Computed values

defect chalcopyrite Al2CdSe4 [I-4] | PBEsol | volume of the unit cell: 354.1 Å³ | number of atoms in the cell: 14